Crystal, Space group, Functional, Remark, Result
orthorhombic Al2Sr2O5, Ima2, r²SCAN, signs depend on the cell's orientation, electronic contribution to the Pockels coefficient r33 -0.21 pm/V; electronic contribution to the Pockels coefficient r51 0.05 pm/V; electronic contribution to the Pockels coefficient r13 0.05 pm/V; electronic contribution to the Pockels coefficient r42 0.12 pm/V; electronic contribution to the Pockels coefficient r23 0.12 pm/V
rhombohedral Fe3VZr2, R-3m, r²SCAN, -, cell volume per atom 15.4 Å³/atom